Q: What does r2SCAN with HSE06 band edges give for Y on Sc's site in Y5ScN6 in C2/m (in the growth that favours it most) (remark: Its formation energy is below zero at every Fermi level, so either the crystal takes up this defect in bulk, or a competing phase that would limit it isn't listed)?
A: The midgap formation energy is -0.33 eV.

Q: What does r2SCAN+rVV10 with HSE06 band edges give for In on Cd's site in MgCd7Te8 in F-43m (site 4b at 0.5 0.5 0.5, in the growth that favours it most)?
A: The midgap formation energy is 0.00 eV.

Q: What does r2SCAN with HSE06 band edges give for a tin-on-copper antisite (SnCu) in Cu6SnWSe8 in F-43m (defect formation energy minimized over growth conditions) (remark: further charges may be stable)?
A: The midgap formation energy is 1.18 eV.

Task: estimate the r2SCAN with HSE06 band edges result for a substitutional carbon impurity at the arsenic site (CAs) in Hf2RhIrAs2 in Pm (Wyckoff site 1b, x = 0.12, y = 0.5, z = 0.88, growth conditions minimizing the defect formation energy) (remark: further charges may be stable).
Answer: midgap formation energy 5.14 eV